Computed values

formula, symmetry, theory, result, experimental value
orthorhombic PNF₂, Cmc2₁, r2SCAN, n (E ∥ a) 1.415; nb 1.477; refractive index for polarisation parallel to the c-axis 1.640, "PNF2 (P21/c): refractive index = 1.37 (at 589 nm, least principal value), refractive index = 1.43 (at 589 nm, middle principal value)"
orthorhombic MoO₂F₂, Pmc2₁, r2SCAN, n (E ∥ a) 1.389; nb 1.681; refractive index for polarisation parallel to the c-axis 1.705, -
tetragonal AgCuAl₂Te₄, I-4, r2SCAN, ordinary refractive index 2.863; refractive index for polarisation parallel to the c-axis 2.848, -
orthorhombic SrCu₂GeSe₄, Ama2, r2SCAN, n (E ∥ a) 2.923; nb 2.685; refractive index for polarisation parallel to the c-axis 2.988, -
monoclinic BiAsN, Cm, r2SCAN, "index of refraction (polarization at polar angle 1° from z, azimuth 0° from x) 2.061; nb 3.596; n (E ∥ a) 3.604", -
PrP3O9·3H2O, P-6, r2SCAN, ordinary refractive index 1.570; refractive index for polarisation parallel to the c-axis 1.620, -
chalcopyrite AgInS₂, -, r2SCAN, ordinary refractive index 2.578; refractive index for polarisation parallel to the c-axis 2.571, refractive index = 2.5 (chalcopyrite)
La4NS3Cl3, P63mc, r2SCAN, ordinary refractive index 2.250; refractive index for polarisation parallel to the c-axis 2.324, -